First-principles data

* Cs2Li2ThSe4 (C2/m): B3PW91 calculated maximum bandgap in the neighbourhood of the Fermi energy 3.245 eV, calculated HOMO-LUMO energy gap ΔE_HL 3.245 eV
* La3GaSe2 (Immm): r²SCAN+rVV10 NN La–Ga separation 3.07 Å, NN La–Se separation 3.07 Å
* NbWSi2C4 (P3m1): PET-OMAD-S (machine-learned potential) average volume per atom 11.8 Å³ per atom
* Fe3Ir (P4/mmm): OFR2 largest atomic magnetic moment 2.83 Bohr magnetons, net magnetization 2.11 T, modulus of the electron spin polarization P(E_F) 8 %, lowest energy among non-FM spin configurations, referenced to FM 78 meV per magnetic atom
* Tl2O6BrCl (R3m): GGA-PBEsol E_form -0.32 eV per atom
* CsHO(100) surface (Pnma), 8.8 Å thin film: GGA-PBEsol conduction band minimum below the vacuum level 0.81 eV
* TiTa2S6 (C2/m): r²SCAN+rVV10 E_form -1.30 eV per atom
* Hf4Fe3Zn (P4/mmm): r²SCAN (remark: doubtful) N(E) within ~0.2 eV of E_F 0.306 states/eV per atom
* BaWN3 (P2_1/c): HSE06+D3 average volume per atom 15.9 Å³ per atom
* Rb2AgInCl6 double perovskite (Fm-3m): r²SCAN+rVV10 electron occupation of the 4p subshell per rubidium atom 6.0, Rb 4p-band center vs. VBM (occupied states) -9.79 eV, electron occupation of the 4d subshell per silver atom 9.9, Ag 4d-band center vs. VBM (occupied states) -2.00 eV, electron occupation of the 5s subshell per indium atom 0.8, In 5s-band center vs. VBM (occupied states) -7.31 eV
* RbLu(SeO3)2 (P6_3mc): r²SCAN shifted to the HSE06 gap energy at which direct absorption first reaches 1 per micrometre 6.35 eV, calculated absorption onset relative to the band gap 0.09 eV, energy at which direct absorption first reaches 10 per micrometre 6.51 eV, coefficient of direct absorption for 589 nm light 0.00 per μm, theoretical maximum power conversion efficiency of a 0.5 μm thick solar cell from direct absorption 0.0 %
* K2HgBrCl3 (R-3m): HSE calculated VBM–CBM gap 3.87 eV
* TiV2Sn (Ama2): r²SCAN electric field gradient V_zz at Ti 0.38 ×10²¹ V/m², titanium electric field gradient (EFG) asymmetry parameter 0.92, Ti quadrupolar coupling magnitude 2.25 MHz, highest Ti NQR frequency 0.440 MHz, electric field gradient V_zz at Sn 1.53 ×10²¹ V/m², tin electric field gradient (EFG) asymmetry parameter 0.78
* Zr2GaC (R3m): r²SCAN E_form -0.83 eV per atom
* wadeite (K2ZrSi3O9), F at the O position, 12i, frac. coords. 0.02 0.76 0.62, growth conditions minimizing the defect's E_form: r²SCAN with HSE06 band edges ΔH_f (E_F = E_VBM + E_g/2) 0.02 eV
* ZnHfN2 (P3m1): a search for surface states (r²SCAN) calculated energy range of the band gap covered by surface states 0.21 eV, calculated intrusion of filled surface bands into the bulk gap 0.00 eV, calculated energy depth to which empty surface states extend into the bandgap 0.21 eV